Computed values

At the r2SCAN+rVV10 shifted to the HSE06 gap level, RbAg$_{2}$PSe$_{4}$ (space group #23) shows a refractive index at long wavelengths of 2.50, an electronic permittivity of 6.24, a refractive index at 589 nm of 2.72, a birefringence at long wavelengths of 0.171, a birefringence at 589 nm of 0.210 and an onset of direct absorption at 1 per μm of 2.49 eV.
According to r2SCAN+DMFT at 600 K with a fixed double counting, Sc$_{2}$TiCoC$_{3}$ (space group #123) (double counting: fixed, bands: r2scan, kelvin: 600) has a magnetic ions' share of the states at the poorer edge of the gap by DMFT, taken as 0 if there is no gap or a wide band sets it of 0.00 %.
According to DFT (r2SCAN), aluminum (Al) (space group #166) (5 GPa) has a density of states within about 0.2 eV of the Fermi level of 0.364 states/eV per atom, a mean Fermi velocity of 13.31 10⁵ m/s and an enthalpy relative to the bcc structure of -94.69 meV/atom.
At the MACE-MPA-0+D3(BJ) (machine-learned potential) level, a sheet of YSiTe3 (space group P-31m) (1 layer) shows a cleavage energy of 0.39 J/m².
According to DFT (r2SCAN), Ni$_{0.69}$Mg$_{0.12}$Si$_{0.19}$ metallic glass (remark: a learned potential made the glass; this method failed its lab check) has a total thermal conductivity (100 K) of 2.92 W/(m K), a total thermal conductivity (150 K) of 4.22 W/(m K), a total thermal conductivity (200 K) of 5.45 W/(m K), a total thermal conductivity (250 K) of 6.65 W/(m K), a total thermal conductivity (400 K) of 10.2 W/(m K) and a total thermal conductivity (500 K) of 12.5 W/(m K).
According to DFT (r2SCAN), NiAsP (space group #14) has a permittivity at 633 nm (ε1) of 13 and a permittivity at 633 nm (ε2) of 32.
At the hybrid DFT (HSE06) level, Ba$_{4}$BiSb$_{3}$O$_{10}$ (space group #1) shows a theoretical smallest direct gap of 2.873 eV.
According to DFT (r2SCAN), LuSF (space group #166) has a hole mass (in the ab plane) of 0.61 m_e and a hole mass (along c) of 2.0 m_e.
According to r2SCAN+rVV10, C$_{5}$H$_{7}$N$_{9}$ (space group #7) has a nearest neighbours (H–N) of 1.01 Å, a nearest neighbours (C–N) of 1.15 Å and a nearest neighbours (N–N) of 1.32 Å.
According to r2SCAN+SOC, a neutral vacancy on the platinum sublattice (V$_{\mathrm{Pt}}$) (site 1 of 4) in Ca$_{3}$LaPt$_{8}$ (space group #156) (supercell size: 36 atoms) has a density of states within about 0.4 eV of the Fermi level of 0.530 states/eV per atom.
At the r2SCAN+rVV10 level, MoTeS on MoSe2 shows a binding energy of 17.63 meV/Å², a spacing of 3.416 Å and an interface dipole of 0.091 eV.
According to r2SCAN+rVV10, palladium disulfide (PdS$_{2}$) (space group #14) has an exfoliation energy of 26.3 meV/Å², an exfoliation energy of 133 meV/atom, a layer ionisation energy of 5.75 eV and a layer electron affinity of 4.33 eV.